## TiNbAl6 in Cmme, at 4 GPa
r2SCAN results
maximum first-shell bond length around aluminum: 2.854 Å
dilatation ΔV/V: -2.944 %